Simulation summary

Cs2La2PaSe6 (C2/m) by r2SCAN+rVV10 => average partial charge on cesium by Bader partitioning 0.80 e, average partial charge on lanthanum by Bader partitioning 1.85 e, average partial charge on protactinium by Bader partitioning 2.12 e, average partial charge on selenium by Bader partitioning -1.24 e
Cd2MgS3 (Cmc2_1, No. 36) by r2SCANh => cell volume per atom 24.3 Å3/atom
I41md NbAs(101) on F-43m CdTe(110) by r2SCAN+rVV10 (remark: this method failed a lab check: work of separation) => interface separation energy 1.19 J/m2
Cu2PmBS4 (Ama2, No. 40) by DFT-r2SCAN => G 37 GPa, modulus of elasticity 99 GPa
BaB2O3F2 (P31m, No. 157) by rev-vdW-DF2 => heat of formation -3.13 eV atom⁻¹
Dy4Na5Si4O16F (I-4, No. 82) by DFT-r2SCAN => electronic dielectric constant 2.97, ε_ionic 8.38, index of refraction (n) 1.72, birefringence magnitude 0.014, R (below Eg) 0.070, αe 34.0 Å³ per formula unit
half-Heusler BiPdLa by r2SCAN and r2SCAN+rVV10 (remark: signs depend on the cell's orientation) => ionic Pockels tensor component r41^ion 0.02 pm/V
MgNiSnO(PO4)2 (Pnma) by r2SCAN+U => per-atom electron population of the occupied Ni(3d) states 8.2, band center ε_3d − E_VBM of occupied Ni states -2.43 eV, per-atom electron population of the occupied Sn(5s) states 0.6, band center ε_5s − E_VBM of occupied Sn states -8.11 eV, per-atom electron population of the occupied Sn(5p) states 0.9, band center ε_5p − E_VBM of occupied Sn states -5.75 eV
KMo3Se3 (P63/m), holes by r2SCAN + spin-orbit coupling (remark: The undoped crystal's own electrons and holes change the coefficient by 10 μV/K or more up to 10²⁰ per cm³ at 300 K, up to 10²⁰ at 600 K and up to 10²⁰ at 900 K, and the second set's often at heavier doping and lower temperature too. Those values, of which some even have their sign reversed, hang on the overlap, and on giving electrons and holes the same relaxation time. r2SCAN can close a real gap. HSE06 gives these bands no gap) => thermoelectric power at 900 K and a carrier density of 1e+18 cm⁻³ -7 uV/K, thermoelectric power at 900 K and a carrier density of 1e+19 cm⁻³ -7 uV/K, thermoelectric power at 900 K and a carrier density of 1e+20 cm⁻³ -9 uV/K
PbAgFr2F6 (Fm-3m, No. 225) by DFT-r2SCAN => D(EF) with spin-orbit interaction 0.16 per eV per atom
InPbAgCl6 (P-31c, No. 163) by r2SCAN+rVV10 => distance to the convex hull 31 meV atom⁻¹, cohesive energy of the solid 3.12 eV atom⁻¹, ρ_calc 4.43 g cm⁻³, SOC-corrected formation energy -1.219 eV atom⁻¹
NiCo6Ti5 (Immm, No. 71) by DFT-r2SCAN => log-log slope of magnetic moment versus volume 2.15, bulk modulus under hydrostatic loading 162 GPa
PdRb2F6 (P6_3mc, No. 186) by DFT-r2SCAN => hole effective mass in the ab plane 23 m_0
zinc succinate (C2/c, No. 15), holes in the valence band by r2SCAN + spin-orbit coupling (remark: The holes are so heavy that they may hop rather than move in bands, which the calculation assumes) => thermoelectric power at 600 K and a carrier density of 1e+18 cm⁻³ 879 uV/K, thermoelectric power at 600 K and a carrier density of 1e+19 cm⁻³ 681 uV/K, thermoelectric power at 600 K and a carrier density of 1e+20 cm⁻³ 483 uV/K, thermoelectric power at 600 K and a carrier density of 1e+21 cm⁻³ 286 uV/K
Ba4BiI5 (Immm), (100) surface, 5.2 Å film by HSE12s => valence band maximum below the vacuum level 4.01 eV
SnPtSe3 (Pnma, No. 62) by rev-vdW-DF2 => heat of formation -0.38 eV atom⁻¹
normal spinel dimagnesium titanate, O interstitial by r2SCAN with HSE06 band edges => zero-phonon energy for electron capture at a centre of charge -1 2.43 eV, lattice reorganization energy λ (e⁻ capture, initial q = -1) 1.31 eV, mean energy of the phonons coupled to electron capture by a center of charge -1 68 meV, Huang–Rhys factor S (lower bound, electron capture, q = -1) 19.4, classical barrier for nonradiative electron capture in the -1 charge state 0.24 eV, free-to-bound emission peak (radiative electron capture, initial q = -1) 1.12 eV
Ba6Te3SeS2 (C2/m), interstitial H, in the growth that favours it most by r2SCAN+rVV10 with HSE06 band edges => formation energy at the VBM for charge state +1 0.35 eV, formation energy at the VBM for charge state 0 2.17 eV, formation energy at the VBM for charge state -1 2.89 eV
HfScCa2As4 (P2/m, No. 10) by DFT-r2SCAN => elastic tensor component C11 124 GPa, elastic tensor component C12 39.0 GPa, elastic tensor component C13 53.3 GPa, elastic tensor component C22 125 GPa, elastic tensor component C23 53.4 GPa, elastic tensor component C33 114 GPa
Sc3MnS6 (R3), La substituting for Sc (site 1 of 3), 1 in 9 by DFT-HSE06 => substitution energy -0.39 eV
Mg3Si9B36C (R3m, No. 160), holes in the valence band by r2SCAN + spin-orbit coupling (remark: The undoped crystal's own electrons and holes change the coefficient by 10 μV/K or more up to 10¹⁸ per cm³ at 900 K, and the second set's often at heavier doping and lower temperature too. Those values hang on the gap, and on giving electrons and holes the same relaxation time. r2SCAN usually makes a gap too narrow. HSE06 gives these bands a gap of 1.64 eV) => thermoelectric power at 900 K and a carrier density of 1e+18 cm⁻³ 659 uV/K, thermoelectric power at 900 K and a carrier density of 1e+19 cm⁻³ 515 uV/K, thermoelectric power at 900 K and a carrier density of 1e+20 cm⁻³ 318 uV/K, thermoelectric power at 900 K and a carrier density of 1e+21 cm⁻³ 137 uV/K
ZnPbO2 (Pnma, No. 62) by DFT-HSE06 => computed min. direct gap 2.96 eV, ρ_calc 7.45 g cm⁻³, energy relative to the most stable decomposition products 102 meV atom⁻¹
SnCs2Cl2I2 (I4/mmm, No. 139), -0.8% (100) biaxial strain by HISS+SOC => cell volume per atom 42.6 Å3/atom
RhCrTaTi (P4mm, No. 99) by DFT-r2SCAN (remark: metallic, and in good metals electrons carry most of the heat) => B/G 3.07, speed of sound (longitudinal) 5.36 km/s, speed of sound (transverse waves) 2.56 km/s, Debye-averaged speed of sound 2.88 km/s, θ_Debye 350 K, theoretical minimum κL 0.97 W/m-K
Sr3Ba3As4P2 (P-62m, No. 189) by DFT-r2SCAN (remark: signs depend on the cell's orientation) => SHG tensor component d11 -12.8 pm/V
AuCu2Cs2I6 (C2/m, No. 12) by DFT-HSE06 => computed band gap 0.66 eV
Zn4Se3S (R3m) by DFT-r2SCAN => G 31 GPa, modulus of elasticity 81 GPa
CsWBr6 (R-3m), +1.5% biaxial strain in the (0001) plane by DFT-r2SCAN (remark: without LO-TO splitting) => highest optical phonon frequency at Γ 229 1/cm
TaHf2Ca3N6 (C2/m, No. 12), Sn substitutional on Hf, site fraction 1/6 by DFT-HSE06 => mean density of states in a window of roughly ±0.4 eV centred on EF 0.139 states/eV per atom
MoCrO4 (010) (Cmmm, No. 65) by DFT-r2SCAN => surface energy per unit area 0.97 J/m2
BeB2CN4 (Pmn2_1, No. 31) by DFT-HSE06 => computed min. direct gap 7.19 eV, ρ_calc 3.45 g cm⁻³, energy relative to the most stable decomposition products 74 meV atom⁻¹
Mg2K3F7 (I4/mmm, No. 139) by DFT-r2SCAN => average Bader volume per K atom 18.1 Å^3, average Bader volume per Mg atom 4.4 Å^3, average Bader volume per F atom 14.7 Å^3